Calculated properties

* sulvanite Cu3NbTe4 (space group P-43m), Sb on Te's site, in the growth that favours it most: r²SCAN+rVV10 with HSE06 band edges formation energy with Fermi level in mid gap 0.88 eV
* InAlPSb (space group Pmm2), lattice parameters set to InGaPSb values: r²SCAN lowest optical phonon at the zone centre (negative if imaginary) 35.73 cm⁻¹
* amorphous B58Mg42 oxynitride with 28% N: r²SCAN+rVV10 (remark: a learned potential made the glass) mean bond length 1.762 Å, formation energy -2.212 eV/atom
* Sr2Mg2Sb3 (space group C2/m): strained cells' stresses (r²SCAN+rVV10) longitudinal modulus, as AMSET was given it 75 GPa
* SrWS4 (space group I41/a): PET-OMat-S (machine-learned potential) lowest optical phonon at the zone centre (negative if imaginary) 37.94 cm⁻¹
* TiAu2 (space group P6/mmm): OFR2 energy of formation -0.3 eV per atom
* GaAl3N4 (space group P-43m), point defect N_i: HSE transition level above valence band (+2/+1) 0.52 eV, transition level below conduction band (+2/+1) 4.11 eV, transition level above valence band (+1/0) 2.24 eV, transition level below conduction band (+1/0) 2.39 eV, transition level above valence band (0/-1) 3.25 eV, transition level below conduction band (0/-1) 1.38 eV
* Ca2MgWO6 (space group P21/c), holes: r²SCAN with spin–orbit coupling (remark: The holes are so heavy that they may hop rather than move in bands, which the calculation assumes) Seebeck coefficient at 300 K (doping 1e+18 per cm³) 796 μV/K, Seebeck coefficient at 300 K (doping 1e+19 per cm³) 598 μV/K, Seebeck coefficient at 300 K (doping 1e+20 per cm³) 401 μV/K, Seebeck coefficient at 300 K (doping 1e+21 per cm³) 211 μV/K
* KGeBr3 (space group P2_1/m): HSE calculated least direct gap 3.89 eV, calculated band gap with spin-orbit coupling 3.77 eV
* NiRuSb4 (space group P2/m): r²SCAN nearest neighbours (Ni–Sb) 2.57 Å, nearest neighbours (Ru–Sb) 2.63 Å
* ZrNF (space group P2_1/c), T/K = 600: r²SCAN median speed (heat carriers along the best direction) 3.2 km/s, median lifetime (heat carriers along the best direction) 0.84 ps
* Ta2Pd6Pt (space group C2/m): r²SCAN field gradient Vzz (Ta) -2.94 ×10²¹ V/m², quadrupole coupling size (Ta) 225 MHz